1. K3LiP2O7 (space group C2221): r²SCAN volume 14 Å^3/atom
2. Y6Al2Sb (space group Immm): r²SCAN volume 28 Å^3/atom